Computed values

Task: estimate the r2SCAN result for cobalt-hafnium amorphous alloy (84 at.% Co and 16 at.% Hf) (remark: a learned potential made the glass; some cells are partly ordered).
Answer: harmonic lattice specific heat CV at 500 K 0.311 J g⁻¹ K⁻¹ and harmonic lattice specific heat CV at 600 K 0.314 J g⁻¹ K⁻¹

Q: What does r2SCAN+rVV10 give for amorphous Al65Ta35 oxide (remark: a learned potential made the glass)?
A: The harmonic lattice specific heat CV at 100 K is 0.155 J g⁻¹ K⁻¹, the harmonic lattice specific heat CV at 150 K is 0.248 J g⁻¹ K⁻¹, the harmonic lattice specific heat CV at 200 K is 0.327 J g⁻¹ K⁻¹, the harmonic lattice specific heat CV at 250 K is 0.390 J g⁻¹ K⁻¹, the harmonic lattice specific heat CV at 300 K is 0.439 J g⁻¹ K⁻¹ and the harmonic lattice specific heat CV at 400 K is 0.506 J g⁻¹ K⁻¹.

Task: estimate the r2SCAN+rVV10 result for a-Si₃N₄–AlN (62.5 mol% Si₃N₄, 37.5 mol% AlN) (remark: a learned potential made the glass).
Answer: harmonic lattice specific heat CV at 100 K 0.156 J g⁻¹ K⁻¹, harmonic lattice specific heat CV at 150 K 0.308 J g⁻¹ K⁻¹, harmonic lattice specific heat CV at 200 K 0.453 J g⁻¹ K⁻¹, harmonic lattice specific heat CV at 250 K 0.581 J g⁻¹ K⁻¹, harmonic lattice specific heat CV at 300 K 0.690 J g⁻¹ K⁻¹ and harmonic lattice specific heat CV at 400 K 0.852 J g⁻¹ K⁻¹

Q: What does r2SCAN+rVV10 give for amorphous Ti-doped Ta2O5 (20 cation % Ti) (remark: a learned potential made the glass)?
A: The harmonic lattice specific heat CV at 100 K is 0.137 J g⁻¹ K⁻¹, the harmonic lattice specific heat CV at 150 K is 0.203 J g⁻¹ K⁻¹, the harmonic lattice specific heat CV at 200 K is 0.254 J g⁻¹ K⁻¹, the harmonic lattice specific heat CV at 250 K is 0.294 J g⁻¹ K⁻¹, the harmonic lattice specific heat CV at 300 K is 0.323 J g⁻¹ K⁻¹ and the harmonic lattice specific heat CV at 400 K is 0.363 J g⁻¹ K⁻¹.

Task: estimate the r2SCAN+rVV10 result for a-Si34.5Zr6.6O12.4N46.5 (remark: a learned potential made the glass).
Answer: harmonic lattice specific heat CV at 100 K 0.167 J g⁻¹ K⁻¹, harmonic lattice specific heat CV at 150 K 0.296 J g⁻¹ K⁻¹, harmonic lattice specific heat CV at 200 K 0.414 J g⁻¹ K⁻¹, harmonic lattice specific heat CV at 250 K 0.517 J g⁻¹ K⁻¹, harmonic lattice specific heat CV at 300 K 0.602 J g⁻¹ K⁻¹ and harmonic lattice specific heat CV at 400 K 0.729 J g⁻¹ K⁻¹

Task: estimate the r2SCAN+rVV10 result for amorphous Ge3Sb2Te6 (remark: a learned potential made the glass).
Answer: harmonic lattice specific heat CV at 500 K 0.221 J g⁻¹ K⁻¹ and harmonic lattice specific heat CV at 600 K 0.222 J g⁻¹ K⁻¹

Task: estimate the r2SCAN+rVV10 result for amorphous Hf-doped La2O3 (8 cation % Hf) (remark: a learned potential made the glass).
Answer: harmonic lattice specific heat CV at 100 K 0.170 J g⁻¹ K⁻¹, harmonic lattice specific heat CV at 150 K 0.237 J g⁻¹ K⁻¹, harmonic lattice specific heat CV at 200 K 0.280 J g⁻¹ K⁻¹, harmonic lattice specific heat CV at 250 K 0.307 J g⁻¹ K⁻¹, harmonic lattice specific heat CV at 300 K 0.326 J g⁻¹ K⁻¹ and harmonic lattice specific heat CV at 400 K 0.347 J g⁻¹ K⁻¹

Task: estimate the r2SCAN+rVV10 result for amorphous indium-germanium-arsenic-selenium (10 at.% In, 8 at.% Ge, 50 at.% As and 32 at.% Se) (remark: a learned potential made the glass).
Answer: harmonic lattice specific heat CV at 100 K 0.215 J g⁻¹ K⁻¹, harmonic lattice specific heat CV at 150 K 0.259 J g⁻¹ K⁻¹, harmonic lattice specific heat CV at 200 K 0.279 J g⁻¹ K⁻¹, harmonic lattice specific heat CV at 250 K 0.290 J g⁻¹ K⁻¹, harmonic lattice specific heat CV at 300 K 0.296 J g⁻¹ K⁻¹ and harmonic lattice specific heat CV at 400 K 0.303 J g⁻¹ K⁻¹